YAg$_2$ScO$_4$ (Pbcm, no. 57) by DFT (r2SCAN) → unit cell volume 966.4 Å³, number of formula units Z 8, volume per atom 15.10 Å³
karrooite (MgTi$_2$O$_5$) by r²SCAN+D4 → cell volume V (32 atoms) 360.6 Å³
CdY$_2$Ag (P4/mmm, no. 123) by DFT (PBEsol) → cell volume 96.10 Å³, number of atoms in the cell 4
Sc$_6$N$_7$ (P$\bar{3}$m1, no. 164) by DFT (r2SCAN) → unit cell volume 147.8 Å³, number of formula units Z 1, volume per atom 11.37 Å³
LuZr4TiGe4 (P4/m) by hybrid DFT (HSE06) → unit cell volume 193.1 Å³, number of atoms in the cell 10
hexagonal-diamond Ge (P63/mmc) by GFN1-xTB (tight binding) → unit cell volume 97.31 Å³, number of atoms in the cell 4, volume per atom 24.33 Å³
NbSi$_3$C$_4$ (P3m1, no. 156) by PW91 → unit cell volume (Z = 2) 182.5 Å³
alpha-Bi by PET-OMAD-S (machine-learned potential) → unit-cell volume (hexagonal axes, 6 atoms) 206.5 Å³
ordered Cs$_{0.5}$Rb$_{0.5}$F (R$\bar{3}$m, no. 166) by RPBE → volume of the conventional unit cell (hexagonal axes, 12 atoms) 339.9 Å³
KBaMo6Te6 (P-6) by hybrid DFT (HSE06) → volume of the conventional unit cell (Z = 1) 370.8 Å³
MgY$_4$ScIr$_2$ (R$\bar{3}$m, no. 166) by DFT (PBE) → unit cell volume (hexagonal axes) 546.9 Å³, number of atoms in the cell 24
InLiS (P4/mmm, no. 123) by AM05 → volume of the conventional unit cell 66.06 Å³, number of formula units Z 1, volume per atom 22.02 Å³
SrCaZn (P4/nmm) by r²SCAN+rVV10 → volume of the unit cell (6 atoms) 198.6 Å³
Ni5O2(OH)6 (Im-3m) by DFT (r2SCAN) → unit cell volume (Z = 4) 562.4 Å³, volume per atom 7.400 Å³
HfZrSbAs (P$\bar{6}$m2, no. 187) by DFT (PBEsol) → volume of the conventional unit cell (8 atoms) 171.1 Å³
MgAg2SnS4 (I-4) by DFT (PBEsol) → volume of the conventional unit cell (16 atoms) 371.1 Å³